Compound & Space group & Theory & Result \\
\hline
Tl2TiBr5Cl & I4mm & r²SCAN+rVV10 & electron density of states mass 2.2 m_e; effective density of conduction states at 300 K 7.9e+19 per cm³; distance to the next conduction band 0.02 eV; hole mass 1.2 m_e; hole density of states mass 3.5 m_e; effective density of valence states at 300 K 1.7e+20 per cm³ \\
LiTl(CO$_{3}$)$_{2}$ & R-3 & DFT (r2SCAN) & electron density of states mass 1.9 m_e; effective density of conduction states at 300 K 6.4e+19 per cm³; distance to the next conduction band 3.54 eV; hole mass 3.5 m_e; hole density of states mass 14 m_e; effective density of valence states at 300 K 1.4e+21 per cm³ \\
Ba$_{2}$ReO$_{5}$ & Pnma & DFT (r2SCAN) & electron density of states mass 3.5 m_e; effective density of conduction states at 300 K 1.6e+20 per cm³; distance to the next conduction band of its spin 0.10 eV; hole mass 2.2 m_e; hole density of states mass 5.6 m_e; effective density of valence states at 300 K 3.3e+20 per cm³ \\
GdAgS$_{2}$ & P4$_{1}$2$_{1}$2 & DFT (r2SCAN) & electron density of states mass 7.1 m_e; effective density of conduction states at 300 K 4.8e+20 per cm³; distance to the next conduction band of its spin 0.00 eV; hole mass 1.4 m_e; hole density of states mass 2.4 m_e; effective density of valence states at 300 K 9.6e+19 per cm³ \\
SrBi2Nb2O9 & Cmc21 & DFT (r2SCAN) & electron density of states mass 2.0 m_e; effective density of conduction states at 300 K 7.2e+19 per cm³; distance to the next conduction band 0.02 eV; hole mass 3.8 m_e; hole density of states mass 4.0 m_e; effective density of valence states at 300 K 2e+20 per cm³ \\
cubic Rb$_{3}$Bi & - & r²SCAN+rVV10 & electron density of states mass 0.11 m_e; effective density of conduction states at 300 K 9.7e+17 per cm³; distance to the next conduction band 1.82 eV; hole mass 1.4 m_e; hole density of states mass 6.3 m_e; effective density of valence states at 300 K 3.9e+20 per cm³ \\
Ca(HF$_{2}$)$_{2}$ & Fddd & DFT (r2SCAN) & electron density of states mass 0.58 m_e; effective density of conduction states at 300 K 1.1e+19 per cm³; distance to the next conduction band 1.43 eV; hole mass 6.5 m_e; hole density of states mass 6.0 m_e; effective density of valence states at 300 K 3.7e+20 per cm³ \\
CsUBr$_{5}$ & C2/c & r²SCAN+U & electron density of states mass 13 m_e; effective density of conduction states at 300 K 1.2e+21 per cm³; distance to the next conduction band of its spin 0.21 eV; hole mass 26 m_e; hole density of states mass 10 m_e; effective density of valence states at 300 K 8.4e+20 per cm³ \\